DFT results

orthorhombic CMoNTa [Pmm2] | PBE | volume of the unit cell (Z = 1): 42.87 Å³ | volume per atom: 10.72 Å³
trigonal Al₂Co₇Ru₃ [P3m1] | PET-OMat-S (machine-learned potential) | unit cell volume: 145.5 Å³ | number of atoms in the cell: 12 | volume per atom: 12.13 Å³
triclinic AlSbTi₄ [P1̄] | PET-OMAD-S (machine-learned potential) | cell volume (Z = 1): 101.7 Å³
Bi2O2Te [I4/mmm] | r2SCANh | volume of the conventional unit cell: 201.4 Å³ | number of atoms in the cell: 10
orthorhombic CoMn [Pmma] | optB88-vdW | cell volume V (4 atoms): 41.20 Å³
MgTe2O5 [Pbcn] | r2SCAN+rVV10 | volume of the conventional unit cell: 458.6 Å³ | number of formula units Z: 4
hexagonal PtSiTi [P6₃mc] | MS1 | unit-cell volume: 90.97 Å³ | number of formula units Z: 2
Zn2SnGeO6 [R3] | vdW-DF | cell volume V (hexagonal axes, 30 atoms): 342.8 Å³
Zr5Ta [P-62m] | PET-OMAD-S (machine-learned potential) | unit-cell volume: 129.2 Å³ | number of formula units Z: 1
monoclinic Al₅InSb₆ [Pm] | PBEsol | unit-cell volume: 361.6 Å³ | number of formula units Z: 1
monoclinic AlAs₃BGa [Pm] | HSE06 | cell volume (Z = 2): 233.6 Å³ | volume per atom: 19.46 Å³
CoPd3 [I4/mmm] | r2SCAN | cell volume V: 113.6 Å³ | number of formula units Z: 2
monoclinic InO₄Ru [P2₁/c] | r2SCAN | cell volume V: 275.8 Å³ | number of atoms in the cell: 24 | volume per atom: 11.49 Å³
Pb4MgSe5 [I4] | r2SCAN+rVV10 | cell volume (20 atoms): 549.6 Å³
trigonal Ga₁₂S₅Se₆Te [P31m] | PBE+D3(BJ) | unit-cell volume: 571.8 Å³ | number of atoms in the cell: 24 | volume per atom: 23.82 Å³
tetragonal Al₃Ni₂Pt [P4/mmm] | r2SCAN | unit-cell volume: 75.81 Å³ | number of atoms in the cell: 6